Calculated properties

Q: What does PBEsol, harmonic give for monoclinic Ac3Zn2Si4 (space group C2/m, no. 12) (element: Zn)?
A: The PBEsol frequency of the lowest zone-center optical mode (imaginary given as negative) is 74 cm⁻¹, the highest Γ-point phonon frequency without LO-TO splitting (PBEsol) is 384 cm⁻¹, the lowest phonon frequency at cell-doubling q-points (PBEsol, negative if imaginary) is 46 cm⁻¹, the PBEsol frequency of the most unstable phonon mode (negative, or 0 if no mode is unstable) is 0 cm⁻¹, the maximum phonon frequency (PBEsol) is 387 cm⁻¹ and the ⟨ω_ph⟩ from PBEsol is 176 cm⁻¹.